Computed values

alpha-bismuth ferrite (temperature: 300) was studied in Boltzmann equation in PBEsol, where its mean relative phonon linewidth at room temperature (BTE, PBEsol) equals 5.07 % and its interband tunnelling share of κ_lat at room temperature (Boltzmann equation, PBEsol functional) equals 14.71 %.